Computed values

## cubic Sc3SbTe3 (I4132, No. 214)
r2SCAN+rVV10 results
unit cell volume (56 atoms): 1592 Å³

## trigonal Sc2LuLaO6 (P-3m1, No. 164)
DFT-PBEsol results
unit cell volume (10 atoms): 138.8 Å³

## orthorhombic Y2Te3 (Fddd, No. 70)
r2SCAN+rVV10 results
unit cell volume (80 atoms): 2769 Å³
volume per atom: 34.61 Å³

## tetragonal AuKC2 (P4/mmm, No. 123)
SevenNet-0 (machine-learned potential) results
unit cell volume (4 atoms): 99.40 Å³

## AlGa3P4 (P-43m)
DFT-PBE results
unit cell volume: 167.0 Å³
number of formula units Z: 1

## rhombohedral SrCAs2 (R-3m, No. 166)
DFT-PBEsol results
unit cell volume (hexagonal axes, Z = 3): 397.1 Å³
volume per atom: 33.09 Å³

## tetragonal MnCs5S4 (I-4, No. 82)
DFT-PBE results
unit cell volume: 792.2 Å³
number of formula units Z: 2
volume per atom: 39.61 Å³

## triclinic GaAlZn3CdNa2S8 (P1, No. 1)
optPBE-vdW results
unit cell volume: 363.6 Å³
number of formula units Z: 1
volume per atom: 22.72 Å³

## monoclinic C10H8Br2CdI2N2 (P21/c, No. 14)
r2SCAN+rVV10 results
unit cell volume (50 atoms): 753.0 Å³

## tetragonal TaMn2Sr2Ba2SbO11F (I41, No. 80)
DFT-r2SCAN results
unit cell volume (80 atoms): 1066 Å³

## orthorhombic IrFeN4 (P21212, No. 18)
HSEsol results
unit cell volume (12 atoms): 96.42 Å³

## orthorhombic GaTa3C (Cmcm, No. 63)
DFT-r2SCAN results
unit cell volume (20 atoms): 291.6 Å³

## cubic CuNi2Ti (Fm-3m, No. 225)
PET-OMat-S (machine-learned potential) results
unit cell volume (16 atoms): 194.6 Å³
volume per atom: 12.16 Å³

## hexagonal GeTiO4 (P63mc, No. 186)
DFT-PBEsol results
unit cell volume: 271.5 Å³
number of formula units Z: 2

## trigonal Nb6Mn3O11 (P-3m1, No. 164)
DFT-r2SCAN results
unit cell volume: 243.4 Å³
number of atoms in the cell: 20

## trigonal Ga4Te2SeS (P3m1, No. 156)
PBE+D3(BJ) results
unit cell volume: 211.6 Å³
number of formula units Z: 1